First-principles data

When ReOF₃ [#136] is calculated with r2SCAN+rVV10, the interband imaginary permittivity ε″ at 0.5 eV is 0.15, the interband imaginary permittivity ε″ at 0.75 eV is 0.17, the interband imaginary permittivity ε″ at 1 eV is 0.06, the interband imaginary permittivity ε″ at 1.25 eV is 1.6, the interband imaginary permittivity ε″ at 1.5 eV is 7.4 and the interband imaginary permittivity ε″ at 2 eV is 0.32.
When beta-strontium carbodiimide [#166] is calculated with r2SCAN meta-GGA, the electron Fröhlich parameter αe is 2.65, the electron polaron binding energy Ep is 131 meV, the electron polaron mass is 1.0 m_e, the αh is 3.90, the polaron binding energy for holes is 192 meV and the polaron effective mass mp* (holes) is 3.2 m_e.
We ran r2SCAN meta-GGA on a (1 0 0)-oriented surface of Zn₈Be₄Sn₅Si₇N₂₄ [#1] and found that its surface energy γ is 1.95 J/m².
We ran r2SCAN with HSE06 band edges on interstitial Zn (Znᵢ) in Zn₃BeSe₄ [#215] (in the growth that favours it most) (remark: further charges may be stable) and found that its charge-state -1 formation energy (EF at the VB maximum) is 6.57 eV and its charge-state -2 formation energy (EF at the VB maximum) is 9.46 eV.
When SrZn₂Sb₂ [#164] is calculated with G0W0@r2SCAN, the excited-electron lifetime at 2 eV from one-shot GW is 31.2 fs, the G0W0 electron inelastic scattering length at 2 eV is 17.3 nm, the G0W0 electron inelastic scattering length at 5 eV is 3.0 nm, the G0W0 hole lifetime at 2 eV is 19.0 fs and the G0W0 hole inelastic mean free path at 2 eV is 9.3 nm.
When AgHg₃As₂Cl₃ [#15] is calculated with r2SCAN+rVV10, the mean Bader atomic volume of silver is 23.8 Å³, the mean Bader atomic volume of mercury is 25.7 Å³, the mean Bader atomic volume of arsenic is 22.4 Å³ and the mean Bader atomic volume of chlorine is 28.4 Å³.
We ran r2SCAN+rVV10 on SrTe₂ [#140] (at 300 K) and found that its phonon frequency below which 50% of the heat is carried is 42 1/cm and its phonon frequency below which 90% of the heat is carried is 83 1/cm.
When Ni₅Al₃ [#55] is calculated with r2SCAN meta-GGA, the bulk resistivity times mean free path along the axis where the product is largest is 17.9 ×10⁻¹⁶ Ω m².
When Ti₂Ru [#63] is calculated with HSE06 hybrid DFT (remark: doubtful: it includes the strain energy of another functional's geometry), the formation energy per atom is -0.67 eV per atom.
When Zn on the S site (Zn_S) in ZnBe₂S₃ [#43] (site 16b at 0.02 0.08 0.62, in the growth that favours it most) is calculated with r2SCAN with HSE06 band edges, the charge-state +2 formation energy (EF at the VB maximum) is -0.45 eV, the charge-state +1 formation energy (EF at the VB maximum) is 1.52 eV, the charge-state 0 formation energy (EF at the VB maximum) is 4.03 eV, the charge-state -1 formation energy (EF at the VB maximum) is 7.26 eV, the charge-state -2 formation energy (EF at the VB maximum) is 11.57 eV and the charge-state -3 formation energy (EF at the VB maximum) is 15.76 eV.
We ran r2SCAN meta-GGA on Ga on Zn's site next to Si on Zn's site in wurtzite ZnO [P63mc] and found that its complex binding energy ((Ga_Zn-Si_Zn)³⁺ from Ga_Zn⁺ + Si_Zn²⁺, > 0 is attractive) is -1.07 eV.
We ran r2SCAN meta-GGA on Hf3TiAs4 [P3m1] and found that its width of the hyperbolic frequency range is 0.00 eV and its avg. Im ε_inter for λ from 800 to 2500 nm is 37.
We ran MACE-MPA-0 (machine-learned potential) on Ni₅Sn [#155] and found that its lowest zone-centre optic mode frequency (negative when imaginary) is 95.41 1/cm.
We ran r2SCAN+SOC on n-type carriers in AgCu₂TaSe₄ [#111] and found that its S (900 K, doping 1e+18 cm⁻³) is -725 μV/K, its S (900 K, doping 1e+19 cm⁻³) is -527 μV/K, its S (900 K, doping 1e+20 cm⁻³) is -332 μV/K and its S (900 K, doping 1e+21 cm⁻³) is -148 μV/K.
When Ta₂NbWAg₂ [#65] is calculated with GGA-PBEsol, the volume per atom is 17.2 A^3/atom.
When electrons in BaSb2 [P21/m] is calculated with r2SCAN+SOC (remark: The undoped crystal's own electrons and holes change the coefficient by 10 μV/K or more up to 10²⁰ per cm³ at 300 K, up to 10²⁰ at 600 K and up to 10²¹ at 900 K, and the second set's often at heavier doping and lower temperature too. Those values hang on the overlap, and on giving electrons and holes the same relaxation time. r2SCAN can close a real gap), the maximum S²σ/τ at 300 K is 9.9 ×10¹⁰ W/(m K² s), the maximum S²σ/τ at 600 K is 33 ×10¹⁰ W/(m K² s) and the maximum S²σ/τ at 900 K is 54 ×10¹⁰ W/(m K² s).